First-principles data

| compound | space group | functional | density of states at the Fermi energy including spin-orbit interaction [per eV per atom] | SOC-corrected cohesive energy [eV per atom] |
|---|---|---|---|---|
| Sc6CoIr5 | Cmmm | DFT (r2SCAN) | 0.21 | 6.04 |